DFT results

- Ti<sub>2</sub>TaSe<sub>2</sub>Te<sub>4</sub> (P3m1, #156): rVV10 cell volume (9 atoms) 243.1 Å³
- ZnGaSbTe (R3m, #160): r2SCAN+rVV10 conventional cell volume (hexagonal axes, 12 atoms) 345.6 Å³
- Cs2TiCl6 (P-3m1): PET-OMat-S (machine-learned potential) unit-cell volume (Z = 1) 290.9 Å³, volume per atom 32.32 Å³
- La<sub>3</sub>O (P6<sub>3</sub>22, #182): HSE06 unit cell volume (Z = 2) 224.9 Å³